According to r²SCAN + SOC, mobile electrons in LiBH4 (Pnma) has a Seebeck coefficient at 300 K (doping 1e+18 per cm³) of -664 μV/K, a Seebeck coefficient at 300 K (doping 1e+19 per cm³) of -467 μV/K, a Seebeck coefficient at 300 K (doping 1e+20 per cm³) of -283 μV/K and a Seebeck coefficient at 300 K (doping 1e+21 per cm³) of -130 μV/K.

At the r²SCAN + SOC level, holes in Hf3O3N2 (Cm) shows a Seebeck coefficient at 300 K (doping 1e+18 per cm³) of 661 μV/K, a Seebeck coefficient at 300 K (doping 1e+19 per cm³) of 463 μV/K, a Seebeck coefficient at 300 K (doping 1e+20 per cm³) of 273 μV/K and a Seebeck coefficient at 300 K (doping 1e+21 per cm³) of 110 μV/K.

At the r²SCAN + SOC level, holes in Ta4Co5As5 (I-4) (remark: The undoped crystal's own electrons and holes change the coefficient by 10 μV/K or more up to 10¹⁹ per cm³ at 900 K, and the second set's often at heavier doping and lower temperature too. Those values, of which some even have their sign reversed, hang on the gap, and on giving electrons and holes the same relaxation time. r2SCAN usually makes a gap too narrow. HSE06 gives these bands a gap of 1.81 eV; The holes are so heavy that they may hop rather than move in bands, which the calculation assumes) shows a Seebeck coefficient at 300 K (doping 1e+18 per cm³) of 790 μV/K, a Seebeck coefficient at 300 K (doping 1e+19 per cm³) of 592 μV/K, a Seebeck coefficient at 300 K (doping 1e+20 per cm³) of 394 μV/K and a Seebeck coefficient at 300 K (doping 1e+21 per cm³) of 199 μV/K.

According to r²SCAN + SOC, mobile electrons in InGeO3 (C2/c) has a Seebeck coefficient at 300 K (doping 1e+18 per cm³) of -643 μV/K, a Seebeck coefficient at 300 K (doping 1e+19 per cm³) of -444 μV/K, a Seebeck coefficient at 300 K (doping 1e+20 per cm³) of -248 μV/K and a Seebeck coefficient at 300 K (doping 1e+21 per cm³) of -80 μV/K.

At the HSE06 + SOC level, holes in K2ZnSi2O6 (C222_1) (remark: The holes are so heavy that they may hop rather than move in bands, which the calculation assumes) shows a Seebeck coefficient at 300 K (doping 1e+18 per cm³) of 743 μV/K, a Seebeck coefficient at 300 K (doping 1e+19 per cm³) of 545 μV/K, a Seebeck coefficient at 300 K (doping 1e+20 per cm³) of 348 μV/K and a Seebeck coefficient at 300 K (doping 1e+21 per cm³) of 162 μV/K.

At the HSE06 + SOC level, holes in BaSr2Te3 (P-3m1) shows a Seebeck coefficient at 300 K (doping 1e+18 per cm³) of 458 μV/K, a Seebeck coefficient at 300 K (doping 1e+19 per cm³) of 265 μV/K and a Seebeck coefficient at 300 K (doping 1e+20 per cm³) of 102 μV/K.

According to HSE06 + SOC, holes in SrC2O4·H2O (P-1) (remark: The holes are so heavy that they may hop rather than move in bands, which the calculation assumes) has a Seebeck coefficient at 300 K (doping 1e+18 per cm³) of 771 μV/K, a Seebeck coefficient at 300 K (doping 1e+19 per cm³) of 573 μV/K, a Seebeck coefficient at 300 K (doping 1e+20 per cm³) of 375 μV/K and a Seebeck coefficient at 300 K (doping 1e+21 per cm³) of 179 μV/K.

At the HSE06 + SOC level, electrons in TlPd3O4 (Fm-3m) shows a Seebeck coefficient at 300 K (doping 1e+18 per cm³) of -426 μV/K, a Seebeck coefficient at 300 K (doping 1e+19 per cm³) of -235 μV/K, a Seebeck coefficient at 300 K (doping 1e+20 per cm³) of -86 μV/K and a Seebeck coefficient at 300 K (doping 1e+21 per cm³) of -19 μV/K.

At the HSE06 + SOC level, holes in Sc3TaO7 (C222_1) shows a Seebeck coefficient at 300 K (doping 1e+18 per cm³) of 643 μV/K, a Seebeck coefficient at 300 K (doping 1e+19 per cm³) of 446 μV/K, a Seebeck coefficient at 300 K (doping 1e+20 per cm³) of 260 μV/K and a Seebeck coefficient at 300 K (doping 1e+21 per cm³) of 104 μV/K.

At the r²SCAN + SOC level, mobile electrons in LuOI (P4/nmm) shows a Seebeck coefficient at 300 K (doping 1e+18 per cm³) of -658 μV/K, a Seebeck coefficient at 300 K (doping 1e+19 per cm³) of -460 μV/K, a Seebeck coefficient at 300 K (doping 1e+20 per cm³) of -263 μV/K and a Seebeck coefficient at 300 K (doping 1e+21 per cm³) of -81 μV/K.

At the HSE06 + SOC level, mobile electrons in RbGaH2AsO4F3 (C2/c) shows a Seebeck coefficient at 300 K (doping 1e+18 per cm³) of -410 μV/K, a Seebeck coefficient at 300 K (doping 1e+19 per cm³) of -219 μV/K and a Seebeck coefficient at 300 K (doping 1e+20 per cm³) of -73 μV/K.

According to r²SCAN + SOC, mobile electrons in ordered AgInTe1.5S0.5 (C2) (remark: The undoped crystal's own electrons and holes change the coefficient by 10 μV/K or more up to 10¹⁸ per cm³ at 900 K, and the second set's often at heavier doping and lower temperature too. Those values hang on the gap, and on giving electrons and holes the same relaxation time. r2SCAN usually makes a gap too narrow. HSE06 gives these bands a gap of 0.94 eV) has a Seebeck coefficient at 300 K (doping 1e+18 per cm³) of -185 μV/K and a Seebeck coefficient at 300 K (doping 1e+19 per cm³) of -61 μV/K.

According to HSE06 + SOC, holes in Ba3Sr4O7 (Immm) has a Seebeck coefficient at 300 K (doping 1e+18 per cm³) of 604 μV/K, a Seebeck coefficient at 300 K (doping 1e+19 per cm³) of 407 μV/K, a Seebeck coefficient at 300 K (doping 1e+20 per cm³) of 220 μV/K and a Seebeck coefficient at 300 K (doping 1e+21 per cm³) of 121 μV/K.

According to r²SCAN + SOC, holes in AlTaS4 (P2/m) (remark: The undoped crystal's own electrons and holes change the coefficient by 10 μV/K or more up to 10¹⁸ per cm³ at 300 K, up to 10²⁰ at 600 K and up to 10²⁰ at 900 K, and the second set's often at heavier doping and lower temperature too. Those values, of which some even have their sign reversed, hang on the gap, and on giving electrons and holes the same relaxation time. r2SCAN usually makes a gap too narrow. HSE06 gives these bands a gap of 0.55 eV) has a Seebeck coefficient at 300 K (doping 1e+18 per cm³) of 218 μV/K, a Seebeck coefficient at 300 K (doping 1e+19 per cm³) of 288 μV/K, a Seebeck coefficient at 300 K (doping 1e+20 per cm³) of 149 μV/K and a Seebeck coefficient at 300 K (doping 1e+21 per cm³) of 61 μV/K.

At the HSE06 + SOC level, mobile electrons in BaGe (Cmcm) shows a Seebeck coefficient at 300 K (doping 1e+18 per cm³) of -7 μV/K, a Seebeck coefficient at 300 K (doping 1e+19 per cm³) of -7 μV/K, a Seebeck coefficient at 300 K (doping 1e+20 per cm³) of -9 μV/K and a Seebeck coefficient at 300 K (doping 1e+21 per cm³) of -16 μV/K.

At the HSE06 + SOC level, mobile electrons in Sr4SnS5 (I4) shows a Seebeck coefficient at 300 K (doping 1e+18 per cm³) of -493 μV/K, a Seebeck coefficient at 300 K (doping 1e+19 per cm³) of -301 μV/K, a Seebeck coefficient at 300 K (doping 1e+20 per cm³) of -139 μV/K and a Seebeck coefficient at 300 K (doping 1e+21 per cm³) of -69 μV/K.

At the r²SCAN + SOC level, mobile electrons in ZrC5H5Br3 (P-1) (remark: The electrons are so heavy that they may hop rather than move in bands, which the calculation assumes) shows a Seebeck coefficient at 300 K (doping 1e+18 per cm³) of -757 μV/K, a Seebeck coefficient at 300 K (doping 1e+19 per cm³) of -559 μV/K, a Seebeck coefficient at 300 K (doping 1e+20 per cm³) of -360 μV/K and a Seebeck coefficient at 300 K (doping 1e+21 per cm³) of -158 μV/K.

At the HSE06 + SOC level, holes in Zr2O(PO4)2 (Cmce) shows a Seebeck coefficient at 300 K (doping 1e+18 per cm³) of 684 μV/K, a Seebeck coefficient at 300 K (doping 1e+19 per cm³) of 486 μV/K, a Seebeck coefficient at 300 K (doping 1e+20 per cm³) of 290 μV/K and a Seebeck coefficient at 300 K (doping 1e+21 per cm³) of 117 μV/K.

At the r²SCAN + SOC level, mobile electrons in BaBiO2Cl (Cmcm) shows a Seebeck coefficient at 300 K (doping 1e+18 per cm³) of -604 μV/K, a Seebeck coefficient at 300 K (doping 1e+19 per cm³) of -407 μV/K, a Seebeck coefficient at 300 K (doping 1e+20 per cm³) of -215 μV/K and a Seebeck coefficient at 300 K (doping 1e+21 per cm³) of -61 μV/K.

At the r²SCAN + SOC level, mobile electrons in PON (Cc) shows a Seebeck coefficient at 300 K (doping 1e+18 per cm³) of -508 μV/K, a Seebeck coefficient at 300 K (doping 1e+19 per cm³) of -312 μV/K, a Seebeck coefficient at 300 K (doping 1e+20 per cm³) of -135 μV/K and a Seebeck coefficient at 300 K (doping 1e+21 per cm³) of -39 μV/K.

At the r²SCAN + SOC level, mobile electrons in Ag2HgSiO4 (Fmm2) (remark: The undoped crystal's own electrons and holes change the coefficient by 10 μV/K or more up to 10¹⁹ per cm³ at 300 K, up to 10¹⁹ at 600 K and up to 10²⁰ at 900 K, and the second set's often at heavier doping and lower temperature too. Those values hang on the gap, and on giving electrons and holes the same relaxation time. r2SCAN usually makes a gap too narrow. HSE06 gives these bands a gap of 1.09 eV) shows a Seebeck coefficient at 300 K (doping 1e+18 per cm³) of -94 μV/K, a Seebeck coefficient at 300 K (doping 1e+19 per cm³) of -114 μV/K and a Seebeck coefficient at 300 K (doping 1e+20 per cm³) of -48 μV/K.

At the r²SCAN + SOC level, holes in BiRuTe (P2_1/c) (remark: The undoped crystal's own electrons and holes change the coefficient by 10 μV/K or more up to 10¹⁹ per cm³ at 600 K and up to 10²⁰ at 900 K, and the second set's often at heavier doping and lower temperature too. Those values, of which some even have their sign reversed, hang on the gap, and on giving electrons and holes the same relaxation time. r2SCAN usually makes a gap too narrow. HSE06 gives these bands a gap of 0.76 eV) shows a Seebeck coefficient at 300 K (doping 1e+18 per cm³) of 493 μV/K, a Seebeck coefficient at 300 K (doping 1e+19 per cm³) of 299 μV/K, a Seebeck coefficient at 300 K (doping 1e+20 per cm³) of 138 μV/K and a Seebeck coefficient at 300 K (doping 1e+21 per cm³) of 62 μV/K.

At the HSE level, holes in L12 HoAl3 shows a Seebeck coefficient at 300 K (doping 1e+18 per cm³) of 0 μV/K, a Seebeck coefficient at 300 K (doping 1e+19 per cm³) of 0 μV/K, a Seebeck coefficient at 300 K (doping 1e+20 per cm³) of 0 μV/K and a Seebeck coefficient at 300 K (doping 1e+21 per cm³) of 0 μV/K.

According to HSE06 + SOC, mobile electrons in ordered Ba0.75Sr0.25S (Cmmm) has a Seebeck coefficient at 300 K (doping 1e+18 per cm³) of -496 μV/K, a Seebeck coefficient at 300 K (doping 1e+19 per cm³) of -302 μV/K, a Seebeck coefficient at 300 K (doping 1e+20 per cm³) of -128 μV/K and a Seebeck coefficient at 300 K (doping 1e+21 per cm³) of -33 μV/K.